formula, symmetry, method, result
ScCo4In, F-43m, r²SCAN, conventional cell volume 332.6 Å³; number of atoms in the cell 24
Ag5 Ga4, I4/mmm, GGA-PBEsol, conventional cell volume (Z = 2) 303.3 Å³
Co3 Ge1 Mg2, P63/mmc, r²SCAN, conventional cell volume 165.2 Å³; number of atoms in the cell 12
Br7 Cs2 K1 Tl2, I4/mmm, r2SCAN+rVV10, conventional cell volume (24 atoms) 942.5 Å³; volume per atom 39.27 Å³
Cu16Fe8SnSi7Se32, C2, r²SCAN, conventional cell volume 2725 Å³; number of atoms in the cell 128
La3Sn, Cmcm, r²SCAN, conventional cell volume (Z = 4) 518.7 Å³
Y3Mg3CuSi2, P-62m, r²SCAN, conventional cell volume 191.0 Å³; number of atoms in the cell 9
S4 Sn1 Ti1, I-4, DFT-LDA, conventional cell volume (Z = 2) 283.4 Å³; volume per atom 23.62 Å³
C1 N1 Zr2, Pmmn, GGA-PBEsol, conventional cell volume 98.39 Å³; number of formula units Z 2; volume per atom 12.30 Å³
Cr1 Na6 P4, P63mc, GGA-PBE, conventional cell volume 500.1 Å³; number of formula units Z 2; volume per atom 22.73 Å³
Ir1 P1 Zr1, P-62m, vdW-DF3-opt1, conventional cell volume 138.7 Å³; number of atoms in the cell 9
Fe6GeSi, P-6m2, r²SCAN, conventional cell volume 95.04 Å³; number of atoms in the cell 8; volume per atom 11.88 Å³